Simulation summary

With r2SCAN with spin–orbit coupling, we obtain for electron carriers in In1 Mo3 Te3 (space group P6_3/m, no. 176) (remark: The undoped crystal's own electrons and holes change the coefficient by 10 μV/K or more up to 10²⁰ per cm³ at 300 K, up to 10²¹ at 600 K and up to 10²¹ at 900 K, and the second set's often at heavier doping and lower temperature too. Those values, of which some even have their sign reversed, hang on the overlap, and on giving electrons and holes the same relaxation time. r2SCAN can close a real gap) a peak relaxation-time-normalized power factor at 300 K of 2.9 ×10¹⁰ W/(m K² s), a peak relaxation-time-normalized power factor at 600 K of 1.2 ×10¹⁰ W/(m K² s) and a peak relaxation-time-normalized power factor at 900 K of 2.5 ×10¹⁰ W/(m K² s).